DFT results

Cs2PbSe2S (C2/m); r2SCAN+rVV10; Cs 5p PDOS per atom integrated over occupied states 6.0; VBM-referenced center of mass of the occupied Cs 5p partial DOS -7.52 eV; Pb 6s PDOS per atom integrated over occupied states 1.4; VBM-referenced center of mass of the occupied Pb 6s partial DOS -8.28 eV; Pb 6p PDOS per atom integrated over occupied states 2.0; Se 4p PDOS per atom integrated over occupied states 4.9
Cr2FePd8 (#12); r2SCAN; Cr 3d PDOS per atom integrated over occupied states 4.8; DOS-weighted average of E − EF over occupied Cr 3d states -1.83 eV; Fe 3d PDOS per atom integrated over occupied states 6.3; DOS-weighted average of E − EF over occupied Fe 3d states -4.08 eV; Pd 4d PDOS per atom integrated over occupied states 9.3; DOS-weighted average of E − EF over occupied Pd 4d states -2.90 eV
C10H4AgN2S8 (#58); r2SCAN+rVV10; H 1s PDOS per atom integrated over occupied states 0.6; DOS-weighted average of E − EF over occupied H 1s states -7.08 eV; S 3p PDOS per atom integrated over occupied states 3.7; DOS-weighted average of E − EF over occupied S 3p states -4.93 eV
Co25Ni4 (I-43m); r2SCAN; Co 3d PDOS per atom integrated over occupied states 7.8; DOS-weighted average of E − EF over occupied Co 3d states -2.95 eV; Ni 3d PDOS per atom integrated over occupied states 8.8; DOS-weighted average of E − EF over occupied Ni 3d states -2.10 eV
ZrNiIrSn (#216); r2SCAN; Sn 5s PDOS per atom integrated over occupied states 1.3; DOS-weighted average of E − EF over occupied Sn 5s states -8.99 eV; Sn 5p PDOS per atom integrated over occupied states 3.0; DOS-weighted average of E − EF over occupied Sn 5p states -4.33 eV
Au2ZnBi (#11); r2SCAN; Au 5d PDOS per atom integrated over occupied states 9.7; DOS-weighted average of E − EF over occupied Au 5d states -4.87 eV; Zn 3d PDOS per atom integrated over occupied states 10; DOS-weighted average of E − EF over occupied Zn 3d states -7.65 eV; Bi 6s PDOS per atom integrated over occupied states 2.0; DOS-weighted average of E − EF over occupied Bi 6s states -11.09 eV
C16H13ClO2S (#2); r2SCAN+rVV10; C 2p PDOS per atom integrated over occupied states 2.8; VBM-referenced center of mass of the occupied C 2p partial DOS -5.02 eV; H 1s PDOS per atom integrated over occupied states 0.7; VBM-referenced center of mass of the occupied H 1s partial DOS -5.80 eV; O 2p PDOS per atom integrated over occupied states 4.5; VBM-referenced center of mass of the occupied O 2p partial DOS -4.28 eV
Sr2Rh2Cu15 (#166); r2SCAN; Rh 4d PDOS per atom integrated over occupied states 8.6; DOS-weighted average of E − EF over occupied Rh 4d states -2.29 eV; Cu 3d PDOS per atom integrated over occupied states 9.8; DOS-weighted average of E − EF over occupied Cu 3d states -2.98 eV
Sm2OSeF2 (#176); r2SCAN; F 2p PDOS per atom integrated over occupied states 5.6; VBM-referenced center of mass of the occupied F 2p partial DOS -5.45 eV
Hf4GaGe (#97); r2SCAN; Ge 4s PDOS per atom integrated over occupied states 1.2; DOS-weighted average of E − EF over occupied Ge 4s states -8.98 eV; Ge 4p PDOS per atom integrated over occupied states 3.0; DOS-weighted average of E − EF over occupied Ge 4p states -3.07 eV
HfTiSn (#194); r2SCAN; Sn 5p PDOS per atom integrated over occupied states 3.1; DOS-weighted average of E − EF over occupied Sn 5p states -3.22 eV
SrCmVO4 (#39); r2SCAN+U; O 2p PDOS per atom integrated over occupied states 5.0; VBM-referenced center of mass of the occupied O 2p partial DOS -4.21 eV
PtH2Cl6 (#15); r2SCAN+rVV10; Pt 5d PDOS per atom integrated over occupied states 8.0; VBM-referenced center of mass of the occupied Pt 5d partial DOS -3.78 eV; H 1s PDOS per atom integrated over occupied states 0.4; VBM-referenced center of mass of the occupied H 1s partial DOS -4.98 eV; Cl 3p PDOS per atom integrated over occupied states 5.3; VBM-referenced center of mass of the occupied Cl 3p partial DOS -2.14 eV
Na2Sm2Ti3O10 (#139); r2SCAN; Sm 5d PDOS per atom integrated over occupied states 1.1; VBM-referenced center of mass of the occupied Sm 5d partial DOS -2.97 eV; Ti 3d PDOS per atom integrated over occupied states 2.0; VBM-referenced center of mass of the occupied Ti 3d partial DOS -3.31 eV; O 2p PDOS per atom integrated over occupied states 4.9; VBM-referenced center of mass of the occupied O 2p partial DOS -2.31 eV
ScZrGe (#129); r2SCAN; Ge 4p PDOS per atom integrated over occupied states 3.4; DOS-weighted average of E − EF over occupied Ge 4p states -2.44 eV
Cu2FeTi3(PO4)6 (#1); r2SCAN+U; Cu 3d PDOS per atom integrated over occupied states 9.5; DOS-weighted average of E − EF over occupied Cu 3d states -2.89 eV; Fe 3d PDOS per atom integrated over occupied states 5.6; DOS-weighted average of E − EF over occupied Fe 3d states -7.27 eV; Ti 3d PDOS per atom integrated over occupied states 1.9; DOS-weighted average of E − EF over occupied Ti 3d states -5.69 eV